DFT results

r2SCAN+rVV10 with HSE06 band edges gives neodymium oxychloride (001) (P4/nmm) with a Ba₄As₂O(001) (I4/mmm) overlayer (remark: 4f levels left out) a barrier height for holes going from Ba₄As₂O to NdOCl of 4.43 eV and a barrier height for electrons going from NdOCl to Ba₄As₂O of -0.38 eV.

DFT (r2SCAN) gives C-type Nd₂O₃ a nearest-neighbour Nd–O distance of 2.37 Å.

r2SCAN+rVV10 predicts that amorphous Sn76Mg18Ga6 oxide (remark: a learned potential made the glass) has a gravimetric density of 6.069 g/cm3, a Young's modulus (Y) of 133.528 GPa, an average cation coordination number of 5.657, a bond length (mean) of 2.058 Å and a formation energy relative to the pure elements of -1.922 eV atom⁻¹.

DFT (r2SCAN) gives ZrPdPtAu (I-4m2) a formation enthalpy of -0.84 eV atom⁻¹.

r2SCAN+SOC gives holes in AuGeP (C2, monoclinic) (remark: The undoped crystal's own electrons and holes change the coefficient by 10 μV/K or more up to 10¹⁸ per cm³ at 600 K and up to 10¹⁹ at 900 K, and the second set's often at heavier doping and lower temperature too. Those values hang on the gap, and on giving electrons and holes the same relaxation time. r2SCAN usually makes a gap too narrow. HSE06 gives these bands a gap of 0.57 eV) a S at carrier concentration 1e+18 cm⁻³ and T = 900 K of 78 μV K⁻¹, a S at carrier concentration 1e+19 cm⁻³ and T = 900 K of 257 μV K⁻¹, a S at carrier concentration 1e+20 cm⁻³ and T = 900 K of 272 μV K⁻¹ and a S at carrier concentration 1e+21 cm⁻³ and T = 900 K of 120 μV K⁻¹.

r2SCAN+rVV10 predicts that Cs3ThNp2Se6 (C2/m) has an average Bader volume of Cs of 37.7 Å3, an average Bader volume of Th of 23.0 Å3, an average Bader volume of Np of 23.2 Å3 and an average Bader volume of Se of 36.7 Å3.

r2SCAN+U shifted to the HSE06 gap gives Sr₂ScWO₆ (P2₁/c, monoclinic) a calculated optical absorption onset relative to E_g of 0.42 eV, a direct optical absorption onset E_onset at 10 μm⁻¹ of 1.64 eV and an ideal solar cell efficiency η (thickness L = 0.5 μm, direct absorption) of 18.9 %.

r2SCAN+rVV10 gives Tl₂CuCdCl₆ (I4/m, tetragonal) a calculated E_gap of 0.93 eV.

r2SCAN+U predicts that Ba₂FeUO₆ (Fm3̄m, cubic) has a one-dimensional rms displacement of Ba atoms at 298 K of 0.084 Å, a one-dimensional rms displacement of Fe atoms at 298 K of 0.062 Å, a one-dimensional rms displacement of U atoms at 298 K of 0.053 Å and a one-dimensional rms displacement of O atoms at 298 K of 0.098 Å.

DFT (r2SCAN) gives YTaN₂ (P3m1, trigonal) (P3m1 order with 38% unlike pairs) a formation enthalpy of -1.56 eV atom⁻¹.

DFT (r2SCAN) predicts that Nd₂HgO₄ (C2/m, monoclinic) has a nearest-neighbour Hg–O distance of 1.98 Å and a nearest-neighbour Nd–O distance of 2.32 Å.

DFT (r2SCAN) gives ε-Ag2V4O11 (C2/m) (at 300 K) a lattice thermal conductivity along the a axis of 1.1 W/(m K), a κ_L,b of 3.0 W/(m K) and a lattice thermal conductivity κ_l in the c direction of 1.1 W/(m K).

DFT (r2SCAN) gives La₂PtCu₃Sn₄ (P4̄m2, tetragonal) a quadrupole asymmetry parameter for lanthanum of 0.99, a size of the La NMR quadrupolar coupling C_Q of 9.80 MHz and a frequency of the uppermost La NQR line of 1.88 MHz.

DFT (r2SCAN) gives Rb₂NaInBr₄ (P2/m, monoclinic) a lowest Γ-point phonon frequency excluding acoustic modes (imaginary reported as negative) of 26.02 cm^-1, an average high-frequency dielectric constant of 3.046 and a static refractive index n(0) averaged over directions of 1.745.

r2SCAN+rVV10 predicts that BaYNiTe₃ (C2/m, monoclinic) has a 5p orbital population per Ba atom (occupied states) of 6.0, a centroid of the occupied Ba 5p PDOS (E_F = 0) of -13.96 eV, a 4d orbital population per Y atom (occupied states) of 2.0, a 3d orbital population per Ni atom (occupied states) of 8.9, a centroid of the occupied Ni 3d PDOS (E_F = 0) of -1.76 eV and a 5s orbital population per Te atom (occupied states) of 1.8.

r2SCAN+rVV10 predicts that Ba₇Sb₃O₂ (I4/mmm, tetragonal) has a width of the hyperbolic region of 0.00 eV and a ⟨ε_2^inter⟩ (800–2500 nm) of 3.0.